Q: What does r²SCAN+rVV10 shifted to the HSE06 gap give for KAgBaCl4 (P21/m)?
A: The refractive index at 589 nm (along b) is 1.73, the refractive index at 589 nm (at 43° from c) is 1.76 and the refractive index at 589 nm (at 24° from a) is 1.78.

Task: estimate the r²SCAN+U, with HSE06's ε∞ result for ferrous pseudobrookite (FeTi2O5).
Answer: static dielectric constant 22.8

Q: What does r²SCAN+rVV10 give for CdCl2 (R-3m) (absolute temperature 300 K)?
A: The median speed (heat carriers along the best direction) is 1.7 km/s and the median lifetime (heat carriers along the best direction) is 6.9 ps.

Task: estimate the DFT (r2SCAN) result for BaHfIr (P4/nmm).
Answer: states at Fermi level with spin-orbit coupling 0.99 per eV per atom

Task: estimate the r²SCAN+rVV10 with HSE06 band edges result for tetragonal Mo5Si3(110) on TiO2(100) [P4_2/mnm] (remark: this method failed a lab check: a barrier's change between two metals on one substrate).
Answer: electron barrier 0.46 eV and hole barrier 2.91 eV

Task: estimate the DD-RSH-CAM result for a Zr-on-Sr antisite defect (Zr_Sr) in Sr2Zr7O16 (R-3).
Answer: transition level above valence band (+2/0) 5.20 eV and transition level below conduction band (+2/0) 1.62 eV

Task: estimate the r²SCAN+rVV10 with HSE06 band edges result for the monoclinic Ta2O5(100)/orthorhombic Si2N2O(100) heterojunction.
Answer: valence offset (film less substrate) -0.87 eV and conduction offset (film less substrate) -2.83 eV

Q: What does r²SCAN+rVV10 give for (In2O3)0.504(SnO2)0.496 glass (remark: a learned potential made the glass)?
A: The density is 6.778 g/cm³, the Young's modulus is 116.322 GPa, the mean coordination of the cations is 5.763, the mean bond length is 2.130 Å and the formation energy is -1.781 eV/atom.

Q: What does DFT (r2SCAN) give for ZrAuB (Cmcm)?
A: The formation energy is -0.78 eV/atom.

Q: What does DFT (r2SCAN) give for MgRuSi2 (Cmcm)?
A: The states at the Fermi level is 0.16 per eV per atom.

Q: What does rSCAN give for In3Al5PAs7 (Pm)?
A: The electron effective mass is 0.12 m_e.

Task: estimate the DFT (r2SCAN) result for Sc4Ge2O (I4/mmm).
Answer: log moment slope with log volume 0.49 and hydrostatic bulk modulus 102 GPa

Q: What does DFT (r2SCAN) give for SrMg2IrGa (P4/mmm)?
A: The net spin moment (with spin-orbit coupling) is 0.26 μB per formula unit.

Task: estimate the HSE06+SOC result for Hg2Ge2AsP3 (C2).
Answer: undoped conductivity over relaxation time (third, 300 K) 3.8e-05 ×10¹⁸ per Ω m s, undoped conductivity over relaxation time (third, 600 K) 0.015 ×10¹⁸ per Ω m s and undoped conductivity over relaxation time (third, 900 K) 0.15 ×10¹⁸ per Ω m s

Task: estimate the DFT (r2SCAN) result for Ag2SnSiS4 (Pmn2_1).
Answer: largest Pockels coefficient 4.67 pm/V, largest n3r 99.4 pm/V and largest n3r over the permittivity along the field 4.31 pm/V

Task: estimate the DFT (r2SCAN) result for Ca2LuRuO6 (P21/c).
Answer: vibrational free energy (50 K) 61 meV/atom, vibrational free energy (100 K) 59 meV/atom, vibrational free energy (200 K) 50 meV/atom, vibrational free energy (298 K) 32 meV/atom, vibrational free energy (600 K) -58 meV/atom and vibrational free energy (1000 K) -234 meV/atom

Q: What does Boltzmann equation in r²SCAN+rVV10 give for PtSiS (Pbca)?
A: The share of the lattice thermal conductivity that is tunnelling between modes at 300 K by the Boltzmann equation in r2SCAN is 0.00 %, the ratio of the best direction's lattice thermal conductivity to the worst's at 300 K by the Boltzmann equation in r2SCAN is 1.51, the lattice thermal conductivity in its worst direction at 300 K by the Boltzmann equation in r2SCAN is 22.28 W/(m K), the mean width of the phonons, as a share of their frequency, at 300 K by the Boltzmann equation in r2SCAN is 0.30 % and the mean lattice thermal conductivity in r2SCAN with dispersion forces at 300 K is 29.2 W/(m K).

Q: What does SCC-DFTB+LJ (tight binding) give for C18H12N2S2 (P-1)?
A: The hole mass (harmonic mean over directions) is 3.301 m_e.

Task: estimate the DFT (r2SCAN) result for Na4NpS5 (I4/m).
Answer: distance to the next valence band of its spin 0.08 eV

Task: estimate the DFT (r2SCAN) result for Rh2CrGe (I4/mmm).
Answer: formation energy -0.44 eV/atom

Task: estimate the DFT (r2SCAN) result for RaRu2O6 (P-31m).
Answer: energy above hull 0.0 meV/atom, cohesive energy 5.09 eV/atom, density 6.24 g/cm³ and formation energy with spin-orbit coupling -1.637 eV/atom

Q: What does DFT (r2SCAN) give for skutterudite CoAs3?
A: The distance to the next valence band is 1.14 eV.

Q: What does DFT (r2SCAN) give for La2NS (R-3m)?
A: The shear modulus is 51 GPa and the Young's modulus is 132 GPa.

Q: What does r²SCAN+rVV10 give for Sc9Mg3O2 (P-3m1)?
A: The calculated band gap is 0.00 eV.